| Crystal | Symmetry | Method | Remark | Total magnetic moment per formula unit [μB] |
|---|---|---|---|---|
| NaMnF₄ (sodium manganese fluoride) | P2₁/c | HSE06 | the magnetic order is undecided | 4.00 |
| InAl2As3 | Cc | r²SCAN | - | 0.00 |
| Tl₂ZnBr₄ (thallium zinc bromide) | P2₁/m | r2SCAN+rVV10 | - | 0.00 |
| YZrF₇ (yttrium zirconium fluoride) | P2₁/m | PBE | - | 0.00 |
| Li₇Np₂N₆ (lithium neptunium nitride) | Cmmm | r²SCAN | - | 0.00 |
| Ni₃Fe₆TeO₁₅ | R32 | r2SCAN+U | - | 0.00 |
| Pt-Al compound Pt₂Al₃ | P3̄m1 | PBE | - | 0.00 |
| Mn2FeO3 | P2/m | PBE | another spin order may be lower | 13.23 |
| Sc₃O (scandium oxide) | P3̄m1 | SCAN | the magnetic order is undecided | 0.73 |
| BaCdS2 | R-3m | r²SCAN | - | 0.00 |
| Ba₅P (barium phosphide) | C2/m | r²SCAN | - | 0.00 |
| Ti₂V₉Se₁₆ (titanium vanadium selenide) | P1̄ | PBEsol | - | 0.00 |